Calculated properties

Q: What does revPBE give for bcc Ti?
A: The unit-cell volume (2 atoms) is 35.36 Å³.

Q: What does PBEsol+D3(BJ) give for ZnSiN₂ in R3m?
A: The unit-cell volume (hexagonal axes, Z = 3) is 123.5 Å³ and the volume per atom is 10.29 Å³.

Task: estimate the r2SCAN+rVV10 result for rocksalt HgSe.
Answer: unit-cell volume (Z = 4) 185.4 Å³

Task: estimate the r²SCAN result for Th₂Ni₇ in R3̄m.
Answer: unit-cell volume (hexagonal axes, 54 atoms) 780.3 Å³